ZnNiVO4 (Imma, no. 74)
functional: r2SCAN+U
Curie point: 26 K
magnetic transition temperature (MFA): 52 K
Weiss temperature: 44 K
magnon energy bandwidth: 46 meV
D_sw: 12 meV Å²
exchange stiffness: 0.20 pJ/m